Calculated properties

DFT (r2SCAN) predicts that the (201) surface of Sc2Ni2In (space group P4/mbm) (ending in Ni over Sc) has a direction-averaged surface stress (tensile positive) of 1.1 N/m.
r²SCAN+rVV10 predicts that a (11-20)-oriented surface of ordered Mg0.5Zn0.5Te (space group R3m, rhombohedral) (top layer MgZnTe2, then MgZnTe2) has a direction-averaged surface stress (tensile positive) of 0.4 N/m.